Calculated properties

YCu5As (yttrium copper arsenide) in P4/mmm was studied in MACE-MPA-0 (machine-learned potential), where its cell volume V equals 113.8 Å³, its number of formula units Z equals 1 and its volume per atom equals 16.26 Å³. Within r2SCAN+D3(BJ), In2Se3S2 in Cm is found to have a cell volume V (14 atoms) of 361.9 Å³.